Q: What does SevenNet-0 (machine-learned potential) give for NaTiFeBiO6 (space group No. 146)?
A: The volume of the unit cell (hexagonal axes, Z = 3) is 366.0 Å³.

Task: estimate the EAM (force field) result for CoPdNi (space group No. 107).
Answer: volume of the unit cell 74.83 Å³ and number of atoms in the cell 6

Q: What does r2SCAN+rVV10 give for LaO(O2) (space group Pmmn)?
A: The volume of the unit cell is 108.0 Å³, the number of atoms in the cell is 8 and the volume per atom is 13.50 Å³.

Q: What does r²SCAN give for Zr5Pt3 (space group No. 115)?
A: The volume of the unit cell is 152.8 Å³, the number of formula units Z is 1 and the volume per atom is 19.10 Å³.

Q: What does r2SCANh give for Sn8O8(SO4)7(SeO4) (space group No. 5)?
A: The volume of the unit cell (112 atoms) is 1483 Å³.

Task: estimate the PBEsol result for AgAu3In4O8 (space group No. 44).
Answer: volume of the unit cell 469.2 Å³, number of atoms in the cell 32 and volume per atom 14.66 Å³

Task: estimate the LDA result for Ga5P3Se3 (space group No. 25).
Answer: volume of the unit cell (11 atoms) 238.7 Å³ and volume per atom 21.70 Å³

Q: What does HSE06 give for Rb2TeO3 (space group C2/m)?
A: The volume of the unit cell is 578.6 Å³ and the number of atoms in the cell is 24.

Q: What does PBEsol give for ZrTiGe2 (space group No. 51)?
A: The volume of the unit cell is 137.0 Å³ and the number of formula units Z is 2.

Task: estimate the PBEsol result for Ca3Ga3Ge2SbO14 (space group P321).
Answer: volume of the unit cell 290.5 Å³, number of atoms in the cell 23 and volume per atom 12.63 Å³

Q: What does r²SCAN give for CdAc2O4 (space group No. 139)?
A: The volume of the unit cell (Z = 2) is 235.0 Å³ and the volume per atom is 16.78 Å³.

Q: What does r²SCAN give for Ba3Ga4Al2 (space group No. 12)?
A: The volume of the unit cell is 508.9 Å³, the number of atoms in the cell is 18 and the volume per atom is 28.27 Å³.